DFT results

trigonal Cs2 La1 Lu1 S4 in P-3m1, neutral hydrogen interstitial (H<sub>i</sub>), 32-site supercell | BEEF-vdW | total magnetic moment per cell: 1 Bohr magnetons | largest atomic spin magnetic moment: 0.109 Bohr magnetons
Cs2K2HgAs2 in R-3m, neutral As vacancy, 28-atom cell | DFT-PBEsol (remark: doubtful) | total magnetic moment per cell: 0.499 Bohr magnetons | largest atomic spin magnetic moment: 0.015 Bohr magnetons
monoclinic Ba2 O9 V3 in P2<sub>1</sub>, titanium substituting for vanadium (Ti<sub>V</sub>) (site 3 of 3), substitution level 1/6 | AM05 | total magnetic moment per cell: 1 Bohr magnetons | largest atomic spin magnetic moment: 0.922 Bohr magnetons
trigonal Al1 Cr1 F6 in P-31c, zinc substituting for aluminum (Zn<sub>Al</sub>), substitution level 1/6 | DFT-PBEsol | total magnetic moment per cell: 17 Bohr magnetons | largest atomic spin magnetic moment: 2.321 Bohr magnetons
laurionite-type BaHOCl, neutral interstitial hydrogen (H<sub>i</sub>), 32-site supercell | revTPSS | total magnetic moment per cell: 1 Bohr magnetons | largest atomic spin magnetic moment: 0.068 Bohr magnetons
tetragonal Be1 N2 O1 Sr3 in P4/mmm, gallium substituting for beryllium (Ga<sub>Be</sub>), substitution level 1/4 | r2SCAN+rVV10 | total magnetic moment per cell: 0.926 Bohr magnetons | largest atomic spin magnetic moment: 0.029 Bohr magnetons
C40 chromium disilicide, cobalt substituting for silicon (Co<sub>Si</sub>), substitution level 1/18 | TM | total magnetic moment per cell: 2.997 Bohr magnetons | largest atomic spin magnetic moment: 0.966 Bohr magnetons
Li2CaHfF8 in I-4, neutral H interstitial, 24-atom cell | DFT-r2SCAN | total magnetic moment per cell: 1 Bohr magnetons | largest atomic spin magnetic moment: 0.720 Bohr magnetons
monoclinic Na<sub>2</sub>Ti<sub>6</sub>O<sub>13</sub> (sodium hexatitanate) in C2/m, neutral titanium-on-sodium antisite (Ti<sub>Na</sub>), 42-site supercell | vdW-DF2 | total magnetic moment per cell: 3.002 Bohr magnetons | largest atomic spin magnetic moment: 1.378 Bohr magnetons
orthorhombic B4 U1 W1 in Cmmm, zirconium substituting for uranium (Zr<sub>U</sub>), substitution level 1/4 | DFT-r2SCAN (remark: doubtful) | total magnetic moment per cell: 5.18 Bohr magnetons
PH4I in P4/nmm, Ge substituting for P, 1 in 8 | r2SCAN+D3(BJ) | total magnetic moment per cell: 0.997 Bohr magnetons | largest atomic spin magnetic moment: 0.083 Bohr magnetons
monoclinic Lu<sub>2</sub>Ti<sub>2</sub>O<sub>7</sub> (lutetium titanate) in C2/m, hafnium substituting for lutetium (Hf<sub>Lu</sub>), substitution level 1/6 | DFT-PBEsol | total magnetic moment per cell: 1 Bohr magnetons | largest atomic spin magnetic moment: 0.240 Bohr magnetons